First-principles data

Within r2SCAN meta-GGA, the (0001) S8 Sc1 Zr4 surface (space group R-3m, no. 166) is found to have an E_ads(N) from r2SCAN of 0.33 eV.